1. MgHg3Te4 (space group No. 215): r2SCAN+D4 conventional cell volume 277.0 Å³, number of formula units Z 1
2. GdCr3Ge2 (space group P6/mmm): r2SCAN meta-GGA cell volume (Z = 1) 106.9 Å³, volume per atom 17.81 Å³
3. InAlN2 (space group No. 156): GGA-PBE unit-cell volume 52.91 Å³, number of atoms in the cell 4
4. wurtzite gallium mononitride (space group No. 186): MACE-MPA-0+D3(BJ) (machine-learned potential) unit cell volume (4 atoms) 45.64 Å³, volume per atom 11.41 Å³
5. Ag4TeO5 (space group No. 2): GGA-PBEsol unit-cell volume 276.7 Å³, number of formula units Z 2, volume per atom 13.84 Å³
6. LuTe (lutetium monotelluride) (space group No. 129): HSE06 hybrid DFT unit cell volume (Z = 2) 108.8 Å³, volume per atom 27.19 Å³
7. Ba2TlSbO6 (space group No. 225): HSE06 hybrid DFT unit-cell volume 592.8 Å³, number of atoms in the cell 40
8. VTa2C3 (space group No. 164): GGA-PBEsol unit-cell volume (6 atoms) 61.64 Å³, volume per atom 10.27 Å³